Compound & Symmetry & System & Functional & Remark & Static dielectric constant κ \\
\hline
ordered Mg$_{0.5}$Hg$_{0.5}$S & P-4m2, #115 & - & r2SCAN meta-GGA & - & 12.2 \\
FrAgCu$_{2}$Se$_{2}$ & C2/m, #12 & - & r2SCAN meta-GGA & - & 6.5 \\
olivine-type Mg$_{2}$SnSe$_{4}$ & - & - & r2SCAN and r2SCAN+rVV10 & - & 11.1 \\
Sr$_{2}$SbSnP & P2$_{1}$/m, #11 & - & DFT (PBEsol) & doubtful & 16.6 \\
Sr2HfO4 & Pbca & - & r2SCAN meta-GGA & - & 25.2 \\
La$_{2}$GeMoO$_{8}$ & I-4, #82 & +2.4% biaxial strain in the (001) plane & DFT (PBEsol) & - & 18.0 \\
SbO2F & C2/c & - & r2SCAN meta-GGA & - & 10.7 \\
Mn$_{2}$FeCr$_{3}$O$_{8}$ & R-3m, #166 & - & r2SCAN+U and HSE06 & - & 10.8 \\
LaYO$_{2}$F$_{2}$ & P4mm, #99 & - & DFT (PBEsol) & - & 16.0 \\
BiMg$_{2}$SbO$_{6}$ & R3, #146 & - & r2SCAN meta-GGA & - & 17.0 \\
B$_{4}$P$_{3}$As & P3m1, #156 & +3.6% shear strain between [11-20] and [1-100] & DFT (PBEsol) & - & 9.6 \\
Bi2Si2O7 & C2/m & at 6 GPa & r2SCAN+D3(BJ)-ATM & - & 15.5 \\
NiSO$_{4}$ & Cmcm, #63 & - & r2SCAN+U and HSE06 & - & 6.3 \\
ordered Mg$_{0.5}$Cd$_{0.5}$Te & I-42d, #122 & - & r2SCAN and r2SCAN+rVV10 & - & 8.6 \\
CdZn4STe4 & I-4 & - & DFT (PBEsol) & doubtful & 11.6 \\
Cs$_{2}$NaGaBr$_{6}$ & Fm-3m, #225 & - & r2SCAN+D3(BJ)-ATM & - & 7.8 \\
Fr$_{2}$TlInCl$_{6}$ & Fm-3m, #225 & - & r2SCAN meta-GGA & - & 11.7 \\
LiRuO$_{3}$ & R3c, #161 & - & r2SCAN, with HSE06's ε∞ & - & 72.3 \\
ordered Ba$_{0.25}$Sr$_{0.75}$HN & Imm2, #44 & - & DFT (PBEsol) & doubtful & 14.9 \\
rhombohedral β-CuCNS & - & +2% uniaxial strain along [11-20], other dimensions held & r2SCAN meta-GGA & - & 5.3 \\
beta-NbNO & - & - & DFT (PBEsol) & - & 31.0 \\
wurtzite-derived Zn$_{3}$MoN$_{4}$ & - & -3% biaxial strain in the (001) plane & r2SCAN meta-GGA & - & 13.1 \\
SrInAlTeSe$_{3}$ & Aem2, #39 & - & DFT (PBEsol) & - & 11.5 \\
chalcopyrite BeSiAs$_{2}$ & - & - & HSEsol & - & 10.2 \\